We ran r2SCAN meta-GGA on GeO₂ [#5] and found that its electron density of states mass is 0.49 m_e, its effective density of conduction states at 300 K is 8.5e+18 per cm³, its distance to the next conduction band is 1.68 eV, its hole mass is 5.6 m_e, its hole density of states mass is 6.7 m_e and its effective density of valence states at 300 K is 4.3e+20 per cm³.